Simulation summary

Calculations on KRb3CdP2 in R3m with r²SCAN+D3(BJ) (remark: doubtful: it includes the strain energy of another functional's geometry) yield a mixing energy relative to Rb4CdP2 and K4CdP2 in the R-3m structure of 6.506 meV per atom.